Ga3 Ir1 in Imm2, No. 44
functional: r²SCAN
DOS(EF): 0.11 per eV per atom